First-principles data

Crystal, Space group, Case, Theory, Remark, Result
monoclinic praseodymium diarsenide (PrAs₂), #14, -, r2SCAN, without LO-TO splitting, highest phonon wavenumber at q = 0 (without LO–TO splitting) 231 cm⁻¹
rhombohedral ordered Sn₀.₂Si₀.₃Ge₀.₅, #160, +1.5% shear strain between [0001] and [1-100], HSE06, -, calculated band-gap energy 0.4 eV
(001)-oriented orthorhombic CaPt₄Si₂ surface, #62, -, r2SCAN, -, r2SCAN molecular adsorption energy of N₂ -0.24 eV
tetragonal AgIn₃P₂Se₂, #115, "Ni substitutional on In, site 1d at 0 0 0.5, in the growth that favours it most", r2SCAN+rVV10 with HSE06 band edges, further charges may be stable, "formation energy (charge -1, Fermi level at VBM) 2.50 eV; formation energy (charge -2, Fermi level at VBM) 3.65 eV; formation energy (charge -3, Fermi level at VBM) 5.22 eV"